With r2SCAN meta-GGA, we obtain for the (010) facet of La2GaN3 (space group C2/c, no. 15) (outermost layer a half layer of Ga4N2, subsurface La2N3) a calculated gap at face of 2.08 eV.

Calculations on a Ti interstitial defect (Ti_i) in zinc blende ZnSe with r²SCAN with HSE06 band edges (remark: further charges may be stable) yield a zero phonon line (hole capture at charge +1) of 1.41 eV, a relaxation energy (hole capture at charge +1) of 0.28 eV, a mean phonon energy (hole capture at charge +1) of 24 meV, a lower bound on the Huang Rhys factor (hole capture at charge +1) of 11.4 and an emission peak if radiative (hole capture at charge +1) of 1.13 eV.

Calculations on conduction electrons in La3TaO7 (space group P-1, no. 2) with r²SCAN with spin–orbit coupling yield a Seebeck coefficient at 300 K (doping 1e+18 per cm³) of -643 μV/K, a Seebeck coefficient at 300 K (doping 1e+19 per cm³) of -445 μV/K, a Seebeck coefficient at 300 K (doping 1e+20 per cm³) of -248 μV/K and a Seebeck coefficient at 300 K (doping 1e+21 per cm³) of -72 μV/K.

Calculations on conduction electrons in Tm(OH)2Cl (space group P2_1/m, no. 11) with r²SCAN with spin–orbit coupling yield a Seebeck coefficient at 900 K (doping 1e+18 per cm³) of -655 μV/K, a Seebeck coefficient at 900 K (doping 1e+19 per cm³) of -457 μV/K, a Seebeck coefficient at 900 K (doping 1e+20 per cm³) of -264 μV/K and a Seebeck coefficient at 900 K (doping 1e+21 per cm³) of -104 μV/K.

With HSE06 hybrid DFT, we obtain for Sr2CuZnO2Se2 (space group P3m1) a sizes of the largest moments within atomic spheres (Cu) of 0.59 μB and a sizes of the largest moments within atomic spheres (O) of 0.17 μB.

With r²SCAN+rVV10 with HSE06 band edges, we obtain for Cl on S's site in Sr6SeS5 (space group C2/m) (site 4g at 0 0.33 0, in the growth that favours it most) a formation energy with Fermi level in mid gap of -1.45 eV.

Calculations on Y3Au7Sn3 (space group P63/m) with r2SCAN meta-GGA yield an interband ε2 (0.5 eV) of 88, an interband ε2 (0.75 eV) of 46, an interband ε2 (1 eV) of 27, an interband ε2 (1.25 eV) of 25, an interband ε2 (1.5 eV) of 29 and an interband ε2 (2 eV) of 18.

Calculations on Ba5Pd2AlO11 (space group Pnma) with HSE06 hybrid DFT yield a calculated least direct gap of 0.72 eV.